First-principles data

r2SCAN run on tetragonal CdSnSb2 (space group No. 122) finished: volume = 35.0 Å^3/atom